{"formula": "ZnNb₂Se₆", "sg": "P4₂/mnm", "xc": "PBE", "conventional cell volume [Å³]": 429.9, "number of formula units Z": 2}